C₁₅H₁₉ClN₂OS [#2] / r2SCAN+rVV10 / electric field gradient (EFG) Vzz at oxygen nuclei: -15.6 ×10²¹ V/m² / EFG asymmetry (O): 0.11 / O quadrupolar coupling constant CQ (absolute value): 9.65 MHz / highest NQR transition frequency for O: 2.89 MHz / electric field gradient (EFG) Vzz at sulfur nuclei: 20.4 ×10²¹ V/m² / EFG asymmetry (S): 0.71